Calculated properties

## Cd$_2$Ru (space group I4/mcm)
PET-OMat-S (machine-learned potential) results
VRH shear modulus G: 23.32 GPa
Young's modulus (Voigt–Reuss–Hill average): 63.85 GPa
elastic stiffness c11: 107.1 GPa
elastic stiffness c12: 91.15 GPa
elastic stiffness c13: 55.43 GPa
elastic stiffness c33: 116.2 GPa

## Pb$_3$Ge$_5$Se$_2$Te$_6$ (space group Cm)
PET-OMat-S (machine-learned potential) results
VRH shear modulus G: 15.32 GPa
Young's modulus (Voigt–Reuss–Hill average): 38.97 GPa
Hill-averaged Poisson ratio: 0.272
polycrystalline longitudinal elastic wave velocity v$_l$: 2.729 km/s
transverse elastic wave velocity in the polycrystal: 1.528 km/s
elastic-constant Debye temperature T$_D$: 162.6 K